First-principles data

NiCu2Be3 (10-12) surface (P-3m1, No. 164) / learned potential, on a structure that it relaxed and DFT didn't / hydrogen adsorption energy predicted by a machine-learning interatomic potential on a structure optimised by the potential rather than by DFT: -0.57 eV / CH3 adsorption energy E_ads by machine-learned force field (MLFF-optimised geometry, not re-optimised with DFT): 0.39 eV / machine-learning force field (MLFF) ΔE_ads(H) − ΔE_ads(CH3) after MLFF relaxation with no DFT refinement: -0.96 eV
ordered Hf0.5Zr0.5Ge (210) surface (P21/m, No. 11) / learned potential, on a structure that it relaxed and DFT didn't / hydrogen adsorption energy predicted by a machine-learning interatomic potential on a structure optimised by the potential rather than by DFT: -0.14 eV / nitrogen adsorption energy predicted by a machine-learning interatomic potential on a structure optimised by the potential rather than by DFT: -0.60 eV / hydrogen adsorption energy minus nitrogen adsorption energy from a machine-learning force field (MLFF), on an MLFF-optimised structure not optimised by DFT: 0.46 eV